Calculated properties

Compound, Symmetry, Theory, Result
Ti3GaN2, P63/mmc, BLYP, computed bandgap energy 0.00 eV
TaV₂C, "Cmcm, No. 63", DFT-r2SCAN, shear modulus G 164 GPa; modulus of elasticity 410 GPa; ν 0.25; density 10.4 g cm⁻³; K 270 GPa; universal anisotropic index 0.11
CsRbHCl, "R3m, No. 160", DFT-HSE06, computed smallest direct gap 4.506 eV
Nd₂B₈O₁₅, "P2/c, No. 13", DFT-r2SCAN, electron band mass 2.70 m_0